Simulation summary

## Fe3Co2Al3 in #160, (11-20) facet, top layer Fe3Co2Al3, then Fe3Co2Al3
DFT (r2SCAN) results
WF: 4.73 eV

## La2YMg2 in #166, (11-20) facet
DFT (r2SCAN) results
WF: 3.38 eV

## MnAu8Cu2, thin (110)-oriented layer, about 8 Å thick (on the ordered crystal's own axes)
BEEF-vdW results
WF: 5.00 eV

## rocksalt HgTe in #225, (210) facet, top layer HgTe, then HgTe
r²SCAN+rVV10 results
WF: 4.88 eV
experiment: HgTe (F-43m): work function = 5.9 eV

## MgZrPdCu in #216, (110) facet, 13.6 Å film
DFT (r2SCAN) results
WF: 3.78 eV

## La2PdNiCu in P21/m, (001) surface, 14.0 Å film
HSEsol results
WF: 3.29 eV

## Sr2Pd5Sb3 in #72, (101) facet
DFT (r2SCAN) results
WF: 4.03 eV

## Zr6NiAs2 in #189, (11-20) facet, top layer 2 Zr, then NiAs2
DFT (r2SCAN) results
WF: 3.12 eV

## HfNiGe in #62, (100) facet, 6.4 Å film
hybrid DFT (HSE06) results
WF: 4.50 eV

## ScHf9N12 in #12, (132) facet
DFT (r2SCAN) results
WF: 2.55 eV

## Rh2Pd3, thin (0001)-oriented layer, about 11 Å thick ({111} on the underlying cubic axes), with Ru for the outermost Rh
DFT-LDA results
WF: 5.61 eV

## GdCu5In in #166, (11-26) facet
DFT (r2SCAN) results
WF: 3.88 eV

## BaMgAu, (101) film, about 12 Å thick (on the ordered crystal's own axes)
DFT (PBEsol) results
WF: 3.43 eV

## WAlB in Cmcm, (150) surface
DFT (PBEsol) results
WF: 4.63 eV

## CoAg in #156, (11-20) facet, 8.1 Å film
rev-vdW-DF2 results
WF: 4.53 eV

## SrAgZn in #44, (101) facet, top layer Sr, then Sr and 2 Ag
DFT (r2SCAN) results
WF: 2.62 eV

## LaZn2InAl in #119, (001) facet, top layer Zn, then InAl
DFT (r2SCAN) results
WF: 3.92 eV

## α-LaC2, (110) facet
DFT (r2SCAN) results
WF: 2.20 eV

## half-Heusler ScAuSn in F-43m, (100) surface
DFT (r2SCAN) results
WF: 3.87 eV

## VMnAl2 in #216, (110) facet, 16.6 Å film
r²SCAN+rVV10 results
remark: doubtful
WF: 4.55 eV

## TiAuAl in #194, (0001) facet
r²SCAN+rVV10 results
WF: 3.65 eV

## Sr2Ir2Si in #15, (100) facet, 9.6 Å film
DFT-LDA results
WF: 2.96 eV

## Co5Ga in #12, (001) facet, top layer 3 Co, then Co2Ga
DFT (r2SCAN) results
WF: 5.13 eV

## CaAu3Al7 in #167, (0001) facet, top layer 3 Al, then Au3Al
DFT (r2SCAN) results
WF: 4.20 eV